r2SCAN+rVV10 with HSE06 band edges run on Ag (001) deposited on GaN (11−20) (wurtzite structure) finished: n-type SBH = 1.24 eV; vs experiment: Ag on GaN: Schottky barrier for electrons = 0.82 eV (n-type, I-V)